First-principles data

At the r²SCAN level, CsRbO (space group F-43m) shows a magnetization M of 0.00 Bohr magnetons per atom. At the GGA-PBE level, Na4EuSi2Te6 (space group C2) shows a ΔH_f of -0.78 eV atom⁻¹. According to HSE, RbScS2 (space group R-3m) has a theoretical band gap of 2.77 eV. At the PET-MAD (on structures that it relaxed, not DFT) level, the (010) facet of β-WP2 shows an activation energy for dissociative chemisorption of H2(g) (ML potential energies and geometries) of 0.21 eV and a dissociation barrier of adsorbed H2 (MLIP, on MLIP-relaxed structures) of 0.30 eV.